Calculated properties

Within r2SCAN, ordered PdIn0.5Al0.5 (P4/mmm, #123) is found to have an average volume per atom of 15.8 Å^3/atom. Mn3TiO8 (P63mc, #186) was studied in r2SCAN+U, where its bulk/shear modulus ratio equals 1.81, its longitudinal sound velocity equals 7.57 km s⁻¹, its S-wave velocity V_S equals 4.27 km s⁻¹, its v_m equals 4.75 km s⁻¹, its T_Debye equals 648 K and its minimal lattice thermal conductivity (k_min) equals 1.9 W/mK. CH8GaN (C2/c) was studied in HSE06, where its calculated band gap equals 6.42 eV. Tl3RuBr6 (P21/c, #14) was studied in r2SCAN+rVV10, where its absolute difference between majority- and minority-spin VBM energies equals 0.26 eV and its spin splitting between the conduction band edges equals 0.84 eV. a film of NdCd(111) [Pm-3m] on GaF3(01-12) [R-3c] was studied in r2SCAN+rVV10 (remark: this method failed a lab check: work of separation), where its work of separation equals 2.43 J/m^2. Within the Wannier-Mott model (on r2SCAN's masses and permittivity), wurtzite AlP (P63mc) (remark: by the Wannier-Mott model) is found to have a calculated excitonic binding energy entering the optical bandgap of 0.04 eV. LuMn2Al4 (I4/mmm) (double counting: fixed, bands: r2scan, kelvin: 600) was studied in r2SCAN+DMFT at 600 K with a fixed double counting, paramagnetic, where its DMFT bandgap E_g in the PM phase equals 0.0 eV, its maximum persistent local magnetic moment along one axis in the paramagnetic state (DMFT) equals 1.56 Bohr magnetons and its largest equal-time local moment along one axis in DMFT equals 2.46 Bohr magnetons. Within r2SCAN+rVV10, CuInO(AsO4) (P21/c, #14) is found to have an average volume per atom of 12.0 Å^3/atom. Within r2SCAN, Zn substituting for Ga in RuIr6Ga (P4/mmm) (1 in 4) is found to have a density of states within about 0.4 eV of the Fermi energy of 0.674 states/eV per atom. Within r2SCAN, NaVTeO5 (P21/c) is found to have a single-crystal elastic constant C11 of 69.4 GPa, a single-crystal elastic constant C12 of 23.1 GPa, a single-crystal elastic constant C13 of 43.5 GPa, a single-crystal elastic constant C22 of 45.0 GPa, a single-crystal elastic constant C23 of 18.4 GPa and a single-crystal elastic constant C33 of 104 GPa. Within r2SCAN+SOC, K4Ba2GeP4 (Cc, #9) is found to have a r²SCAN bandgap including SOC of 0.83 eV. ZnIrF6 (R-3, #148) was studied in HSE06, where its calculated band gap equals 2.10 eV.